{"compound": "PdPt₃ intermetallic", "space_group": "I4/mmm, no. 139", "method": "DFT (r2SCAN)", "unit cell volume (Z = 2) [Å³]": 121.5}
{"compound": "cesium lithium bismuth bromide Cs₂LiBiBr₆", "space_group": "Fm3̄m, no. 225", "method": "SCAN", "cell volume V [Å³]": 1388, "number of atoms in the cell": 40}
{"compound": "promethium uranium oxide Pm₂UO₆", "space_group": "Immm, no. 71", "method": "DFT (r2SCAN)", "conventional cell volume (Z = 2) [Å³]": 240.3}
{"compound": "BaZrO3", "space_group": "R-3c", "method": "rigid-ion Morse (force field)", "remark": "doubtful", "cell volume (hexagonal axes) [Å³]": 443.3, "number of formula units Z": 6}
{"compound": "RuPdGa₂ intermetallic", "space_group": "Fm3̄m, no. 225", "method": "DFT-PBEsol", "volume of the unit cell [Å³]": 219.9, "number of atoms in the cell": 16}
{"compound": "praseodymium indium germanide Pr₂InGe₂", "space_group": "P4/mbm, no. 127", "method": "MACE-MPA-0 (machine-learned potential)", "conventional cell volume [Å³]": 254.6, "number of formula units Z": 2}
{"compound": "BaScAl intermetallic", "space_group": "P4/nmm, no. 129", "method": "HISS", "unit cell volume (6 atoms) [Å³]": 200.4}
{"compound": "Ag2CuSiTe4", "space_group": "I-42m", "method": "MACE-MPA-0 (machine-learned potential)", "cell volume [Å³]": 477.0, "number of formula units Z": 2}